{"compound": "Ba2VO3(PO4)", "space_group": "Cm", "method": "DFT (r2SCAN)", "unit cell volume [Å³]": 384.8, "number of formula units Z": 2}
{"compound": "cubic CaO2", "space_group": "Pa-3, #205", "method": "DFT (r2SCAN)", "unit cell volume (12 atoms) [Å³]": 158.5}